Computed values

With GFN1-xTB (tight binding), we obtain for hexagonal close-packed titanium (-1.5% (0001) biaxial strain) a strain energy of 5.825 meV atom⁻¹ and an average in-plane normal stress (+ tensile, − compressive) of -4.210 GPa. With DFT (LDA), we obtain for Hg2 Se1 Te4 Zn3 (No. 44) (+3% (001) biaxial strain) (remark: doubtful) a strain energy of 8.061 meV atom⁻¹. Calculations on CdZnSSe (P3m1) (-0.8% uniaxial strain along [0001]) with Stillinger-Weber (force field) yield a strain energy of 0.488 meV atom⁻¹ and a uniaxial tensile stress (negative in compression) of -0.819 GPa. Calculations on wurtzite GaN (P63mc) (-2% uniaxial strain along [0001]) with DFT-PBE yield a strain energy of 5.205 meV atom⁻¹ and a uniaxial tensile stress (negative in compression) of -6.931 GPa. With PET-OMAD-S (machine-learned potential), we obtain for alpha-aluminum (+0.5% (110) biaxial strain) a strain energy of 0.365 meV atom⁻¹ and an average in-plane normal stress (+ tensile, − compressive) of 0.717 GPa. With SevenNet-l3i5 (machine-learned potential), we obtain for NaInSe₂ (sodium indium selenide) (No. 166) (-2.4% (0001) biaxial strain) a strain energy of 8.352 meV atom⁻¹ and an average in-plane normal stress (+ tensile, − compressive) of -2.321 GPa. Calculations on wurtzite boron phosphide (+2% (0001) biaxial strain) with DFT-PBE yield a strain energy of 12.60 meV atom⁻¹ and an average in-plane normal stress (+ tensile, − compressive) of 8.384 GPa. Calculations on C2 Ge1 Si1 (No. 160) (-3.6% biaxial strain parallel to (112̄0), zero out-of-plane strain) with SevenNet-l3i5 (machine-learned potential) yield a strain energy of 44.82 meV atom⁻¹ and an average in-plane normal stress (+ tensile, − compressive) of -18.31 GPa. Calculations on Nowotny–Juza lithium zinc phosphide ([111] axis strained uniaxially by -0.75%) with DFT-PBEsol yield a strain energy of 0.446 meV atom⁻¹ and a uniaxial tensile stress (negative in compression) of -1.059 GPa. With PET-OMAD-S (machine-learned potential), we obtain for zinc-blende InP (F-43m) (+1.5% biaxial strain in the (111) plane, other dimensions held) a strain energy of 5.486 meV atom⁻¹ and an average in-plane normal stress (+ tensile, − compressive) of 2.238 GPa. Calculations on fcc Ir (Fm-3m) (-1.5% biaxial strain in the (001) plane) with PET-MAD-S 1.6 (machine-learned potential) yield a strain energy of 10.79 meV atom⁻¹ and an average in-plane normal stress (+ tensile, − compressive) of -8.211 GPa. With DFT-r2SCAN, we obtain for lonsdaleite silicon ([112̄0] axis strained by +1.5%, remaining dimensions unchanged) a strain energy of 2.755 meV atom⁻¹ and a uniaxial tensile stress (negative in compression) of 2.897 GPa. With DFT-PBE, we obtain for Al1 Ba1 Ge1 H1 (No. 156) ([0001] axis strained uniaxially by -1.6%) a strain energy of 1.041 meV atom⁻¹ and a uniaxial tensile stress (negative in compression) of -0.911 GPa. Calculations on Ge1 O6 Si2 (No. 5) ([001] axis strained uniaxially by +2.4%) with DFT (LDA) yield a strain energy of 2.303 meV atom⁻¹ and a uniaxial tensile stress (negative in compression) of 2.475 GPa. With PET-MAD-S 1.6 (machine-learned potential), we obtain for C15 ZrZn₂ ([001] axis strained uniaxially by -3%) a strain energy of 8.659 meV atom⁻¹ and a uniaxial tensile stress (negative in compression) of -5.676 GPa. With MEAM (force field), we obtain for rocksalt titanium carbide (No. 225) (+1.6% (001) biaxial strain) a strain energy of 9.613 meV atom⁻¹ and an average in-plane normal stress (+ tensile, − compressive) of 8.622 GPa. Calculations on CdHgS₂ (cadmium mercury sulfide) (No. 156) (-3.6% (101̄0) biaxial strain) with DFT-r2SCAN yield a strain energy of 15.72 meV atom⁻¹ and an average in-plane normal stress (+ tensile, − compressive) of -2.571 GPa. Calculations on beta-cristobalite silica (No. 122) (-1.5% (110) biaxial strain) with non-SCC DFTB (tight binding) yield a strain energy of 2.024 meV atom⁻¹ and an average in-plane normal stress (+ tensile, − compressive) of -1.557 GPa. Calculations on MgZnO₂ (magnesium zinc oxide) (No. 160) ([112̄0] axis strained uniaxially by +1.5%) with rigid-ion Morse (force field) yield a strain energy of 0.690 meV atom⁻¹ and a uniaxial tensile stress (negative in compression) of 1.209 GPa. With DFT-r2SCAN, we obtain for B1 zirconium carbide (+1.5% (001) biaxial strain) a strain energy of 9.257 meV atom⁻¹ and an average in-plane normal stress (+ tensile, − compressive) of 7.298 GPa. Calculations on LiAlSi (lithium aluminum silicide) (No. 216) (+2% biaxial strain parallel to (110), zero out-of-plane strain) with MACE-MPA-0 (machine-learned potential) yield a strain energy of 6.427 meV atom⁻¹ and an average in-plane normal stress (+ tensile, − compressive) of 2.847 GPa. Calculations on rutile tin dioxide (-1% (001) biaxial strain) with rigid-ion Morse (force field) yield a strain energy of 3.070 meV atom⁻¹ and an average in-plane normal stress (+ tensile, − compressive) of -4.191 GPa. Calculations on γ-germanium nitride (+0.75% (001) biaxial strain) with DFT-PBEsol yield a strain energy of 1.405 meV atom⁻¹ and an average in-plane normal stress (+ tensile, − compressive) of 2.911 GPa. With DFT-r2SCAN, we obtain for KTaO3 (Pm-3m) (-3.6% biaxial strain in the (001) plane) a strain energy of 61.52 meV atom⁻¹ and an average in-plane normal stress (+ tensile, − compressive) of -23.00 GPa. Calculations on zinc-blende SiGe (F-43m) (-2.4% biaxial strain in the (001) plane) with GFN1-xTB (tight binding) yield a strain energy of 10.23 meV atom⁻¹ and an average in-plane normal stress (+ tensile, − compressive) of -3.032 GPa. Calculations on gallium antimonide-I (-1% (110) biaxial strain) with PET-MAD-S 1.6 (machine-learned potential) yield a strain energy of 1.863 meV atom⁻¹ and an average in-plane normal stress (+ tensile, − compressive) of -1.058 GPa. With PBE+D3, we obtain for zincblende aluminum antimonide (-3% (110) biaxial strain) a strain energy of 18.80 meV atom⁻¹ and an average in-plane normal stress (+ tensile, − compressive) of -3.422 GPa. Calculations on TaNb₂MoCo₈ intermetallic (No. 160) (-2% (0001) biaxial strain) with MACE-MPA-0 (machine-learned potential) yield a strain energy of 11.70 meV atom⁻¹ and an average in-plane normal stress (+ tensile, − compressive) of -7.614 GPa. With SevenNet-l3i5 (machine-learned potential), we obtain for beta-magnesium silicide (-0.75% (001) biaxial strain) a strain energy of 0.722 meV atom⁻¹ and an average in-plane normal stress (+ tensile, − compressive) of -0.725 GPa. Calculations on wurtzite aluminum nitride (+2% biaxial strain parallel to (0001), zero out-of-plane strain) with MEAM (force field) yield a strain energy of 13.06 meV atom⁻¹ and an average in-plane normal stress (+ tensile, − compressive) of 9.514 GPa. With WC, we obtain for L12 MgAg3 (Pm-3m) (-0.8% biaxial strain in the (001) plane) (remark: doubtful) a strain energy of 0.206 meV atom⁻¹. With DFT-PBE, we obtain for MgZnSe₂ (magnesium zinc selenide) (No. 166) ([0001] axis strained uniaxially by -2.4%) a strain energy of 3.934 meV atom⁻¹ and a uniaxial tensile stress (negative in compression) of -2.545 GPa.